Computed values

trigonal BiVBaO6 (P312) / r²SCAN+D3(BJ) / volume of the unit cell (9 atoms): 139.2 Å³
orthorhombic TiHfSi4 (F222) / PBEsol / unit cell volume: 358.0 Å³ / number of formula units Z: 4
triclinic TaHf2MnN5 (P-1) / r2SCAN / unit cell volume (18 atoms): 226.8 Å³
trigonal ZnCd5S3Se3 (P3m1) / Stillinger-Weber (force field) / unit-cell volume: 303.7 Å³ / number of formula units Z: 1